AuCuLaSi2 [I-4m2, tetragonal]
functional: r2SCAN meta-GGA
unit-cell volume (Z = 2): 183.3 Å³

Hf2Ti2CN3 [Cm]
functional: r2SCAN meta-GGA
unit-cell volume (Z = 2): 172.4 Å³

CPRu2Sm [Cmcm, orthorhombic]
functional: r2SCAN meta-GGA
unit-cell volume: 298.0 Å³
number of atoms in the cell: 20
volume per atom: 14.90 Å³

F2Mg3O10S6Si4W3 [P1, triclinic]
functional: r2SCAN+rVV10
unit-cell volume: 388.1 Å³
number of formula units Z: 1

MoMn3B4 [Pm]
functional: DFT (PBE)
unit-cell volume: 71.76 Å³
number of formula units Z: 1
volume per atom: 8.970 Å³

Ge4Si4TiZr3 [C222, orthorhombic]
functional: DFT (PBEsol)
unit-cell volume: 392.7 Å³
number of atoms in the cell: 24

wurtzite MgS [P63mc]
functional: PET-MAD-S 1.6 (machine-learned potential)
unit-cell volume: 90.86 Å³
number of atoms in the cell: 4

TaTi2Tl [P4/mmm, tetragonal]
functional: r2SCAN meta-GGA
unit-cell volume: 74.24 Å³
number of formula units Z: 1

As2Ca3La3PS3 [Cm, monoclinic]
functional: HSE06 hybrid DFT
unit-cell volume: 636.2 Å³
number of formula units Z: 2

ZrMoO4 [P2/c]
functional: r2SCAN+U+rVV10
unit-cell volume: 143.9 Å³
number of atoms in the cell: 12

Rb2NaRhI5Br [Cm]
functional: DFT-LDA
unit-cell volume: 713.3 Å³
number of atoms in the cell: 20

alpha-AuTi
functional: DFT (PBEsol)
unit-cell volume (4 atoms): 65.71 Å³
volume per atom: 16.43 Å³

BaFeH6Mg [F-43m, cubic]
functional: DFT (PBE)
unit-cell volume (Z = 4): 392.8 Å³

Be3MgSeTe3 [R3m, rhombohedral]
functional: r2SCAN meta-GGA
unit-cell volume (hexagonal axes, 24 atoms): 569.4 Å³
volume per atom: 23.73 Å³

As4NbSe4Ta3 [C2, monoclinic]
functional: DFT (PBEsol)
unit-cell volume: 441.4 Å³
number of formula units Z: 2

calcium metaniobate [C2/m, monoclinic]
functional: r2SCAN+U
unit-cell volume (Z = 2): 248.0 Å³

4H-germanium [P6_3/mmc, hexagonal]
functional: r2SCAN meta-GGA
unit-cell volume: 183.0 Å³
number of atoms in the cell: 8

Cd2Hf7O16 [R-3, rhombohedral]
functional: r2SCAN meta-GGA
unit-cell volume (hexagonal axes): 905.5 Å³
number of formula units Z: 3
volume per atom: 12.07 Å³

CCoFe2Lu [P4/mmm, tetragonal]
functional: r2SCAN+rVV10
unit-cell volume (5 atoms): 62.15 Å³

AsGaInP [R3m, rhombohedral]
functional: HSE06 hybrid DFT
unit-cell volume (hexagonal axes, 24 atoms): 591.4 Å³
volume per atom: 24.64 Å³

Co2FePt5 [Amm2, orthorhombic]
functional: PET-OMat-S (machine-learned potential)
unit-cell volume: 227.2 Å³
number of atoms in the cell: 16

FH2Li3 [P-3m1, trigonal]
functional: DFT (PBEsol)
unit-cell volume: 48.02 Å³
number of formula units Z: 1
volume per atom: 8.003 Å³

C3NScSn3 [Pm, monoclinic]
functional: SevenNet-0 (machine-learned potential)
unit-cell volume (8 atoms): 127.0 Å³
volume per atom: 15.87 Å³

Al6CoGa2 [P-62m, hexagonal]
functional: r2SCAN meta-GGA
unit-cell volume: 140.8 Å³
number of atoms in the cell: 9

rhombohedral molybdenum diboride
functional: r2SCAN+rVV10
unit-cell volume (hexagonal axes): 163.4 Å³
number of formula units Z: 6

dimanganese boride [I4/mcm, tetragonal]
functional: DFT (PBE)
remark: doubtful
unit-cell volume (12 atoms): 105.0 Å³

PrAs [Fm-3m]
functional: r2SCAN+rVV10
unit-cell volume (Z = 4): 223.4 Å³

Hf4InRh [P4/mmm, tetragonal]
functional: r2SCAN meta-GGA
unit-cell volume (Z = 1): 122.3 Å³
volume per atom: 20.38 Å³

MgRh4Ga3 [Cmmm]
functional: DFT (PBEsol)
unit-cell volume (16 atoms): 217.7 Å³

Ca2IrLa2Ru3Sn4 [Fmm2, orthorhombic]
functional: PET-MAD-S 1.6 (machine-learned potential)
unit-cell volume: 1173 Å³
number of atoms in the cell: 48

Cs2Pd2PtS4 [Fmmm, orthorhombic]
functional: DFT (PBEsol)
unit-cell volume: 939.8 Å³
number of formula units Z: 4

CdMgTe4Zn2 [Cm, monoclinic]
functional: DFT (PBEsol)
unit-cell volume: 493.2 Å³
number of formula units Z: 2
volume per atom: 30.83 Å³